Formula & Symmetry & Case & Functional & Result \\
\hline
Ag(BF4)Cl & P4/nmm & - & r2SCAN shifted to the HSE06 gap & high-frequency dielectric constant 13.2; birefringence in the long-wavelength limit 4.182; birefringence (λ = 589 nm) 0.969; direct optical absorption onset E$_{onset}$ at 1 μm⁻¹ 1.53 eV; computed onset–gap separation (E$_{onset}$ − E$_{gap}$) 0.11 eV \\
Sn$_4$PdRh$_3$Ba$_2$ & P-4m2 & - & r²SCAN & Pd–Sn nearest-neighbor distance 2.68 Å; Rh–Sn nearest-neighbor distance 2.68 Å; Ba–Rh nearest-neighbor distance 3.50 Å \\
Nb$_4$C$_2$PS & P-6m2 & - & r²SCAN & Nb–C nearest-neighbor distance 2.20 Å; Nb–P nearest-neighbor distance 2.58 Å; Nb–S nearest-neighbor distance 2.63 Å \\
Zn$_2$PtTa$_4$ & P6$_2$22 & (10-10) slab & r²SCAN & surface energy γ 2.5 J m⁻² \\